Simulation summary

* PuNpCs2Se4 [P2/m, no. 10]: r2SCAN+rVV10 total spin moment per formula unit 9.00 μB
* RuCo3GeSi3 [R3]: r²SCAN (remark: another spin order may be lower) total spin moment per formula unit 1.21 μB
* Au3Pt5Ca4 [P2/m, no. 10]: r²SCAN total spin moment per formula unit 0.00 μB
* SnNi3N [Pm-3m, no. 221]: r²SCAN total spin moment per formula unit 0.00 μB
* Ca2Al3Ge [R-3m]: r²SCAN total spin moment per formula unit 0.00 μB
* SrGe(BO3)2 [R-3]: GGA-PBE total spin moment per formula unit 0.00 μB
* SnPdDy [P-62m, no. 189]: GGA-PBE (remark: 4f moments left out) total spin moment per formula unit 0.00 μB
* GaFe5 [Cmmm, no. 65]: DFT-LDA total spin moment per formula unit 10.92 μB
* U11C4S4 [C2/m, no. 12]: r²SCAN total spin moment per formula unit 0.00 μB
* IrGdH2 [P63/mmc, no. 194]: r²SCAN (remark: the magnetic order is undecided) total spin moment per formula unit 6.99 μB
* V2MoRe [Fm-3m]: r²SCAN total spin moment per formula unit 0.00 μB
* RuAgCa3O6 [R-3c, no. 167]: r²SCAN total spin moment per formula unit 0.00 μB
* Sn2FeMn3F12 [C2, no. 5]: r2SCAN+rVV10 (remark: another spin order may be lower) total spin moment per formula unit 19.00 μB
* VSrN2 [P4/nmm, no. 129]: r²SCAN total spin moment per formula unit 0.00 μB
* Cr2SrO5 [P21/m, no. 11]: rMS-RPBEl total spin moment per formula unit 0.00 μB
* sillenite ZrBi12O20: r²SCAN total spin moment per formula unit 0.00 μB